First-principles data

Q: What does r²SCAN give for Ba3Au on amorphous alumina (remark: a learned potential made the glass; this method failed a lab check: effective work function on HfO₂)?
A: The EWF is 3.23 eV.

Q: What does r²SCAN give for crystalline Ta3Ru on amorphous hafnium oxide, with 7 O/nm² at the interface (remark: a learned potential made the glass; this method failed its lab check)?
A: The EWF is 4.007 eV.

Task: estimate the r²SCAN result for CoV on amorphous hafnium silicate (remark: a learned potential made the glass; this method failed a lab check: effective work function on HfO₂).
Answer: EWF 4.16 eV

Q: What does r²SCAN give for CoZr on amorphous alumina (remark: a learned potential made the glass; this method failed a lab check: effective work function on HfO₂)?
A: The EWF is 3.66 eV.